DFT results

1. BiHgRbSr in F-43m: r2SCAN+rVV10 formation energy per atom -0.66 eV per atom
2. BH8N in Pma2: r2SCAN+rVV10 formation energy per atom -0.22 eV per atom
3. Br7Ga3Th in Cm: r2SCAN+rVV10 formation energy per atom -1.13 eV per atom
4. Mg3CdZn2Te6 in Cm: r2SCAN+D3(BJ) formation energy per atom -0.77 eV per atom
5. ScTi2Si2 in P4/mbm: r2SCAN+SOC formation energy per atom -0.72 eV per atom
6. SSe3Sn3 in Cmcm: r2SCAN+rVV10 formation energy per atom -0.37 eV per atom
7. fluorite-type AuIn2: PBE+D3 formation energy per atom -0.20 eV per atom; vs expt.: formation enthalpy = -18 kcal/mol (298.15 K)
8. cubic Ag3O4P: PBE0 formation energy per atom -1.17 eV per atom; vs expt.: formation enthalpy = -1005 kJ/mol (298 K)
9. SSeV in Pm: r2SCAN+D3(BJ) formation energy per atom -0.97 eV per atom
10. Ba3O9ReY2 in P-3m1: r²SCAN formation energy per atom -3.07 eV per atom
11. S6SnZr2 in C2/m: LDA formation energy per atom -1.42 eV per atom
12. 2H-LiS2Ta: r2SCAN+rVV10 formation energy per atom -1.43 eV per atom
13. Fe3Ni in R-3m: r²SCAN formation energy per atom -0.05 eV per atom
14. Cd2GeP4Si in I-4: MS1 formation energy per atom -0.16 eV per atom
15. Pt3S8Zr in P-3m1: r2SCAN+D3(BJ) formation energy per atom -0.84 eV per atom
16. Al3V2 in C2/m: HSE formation energy per atom -0.32 eV per atom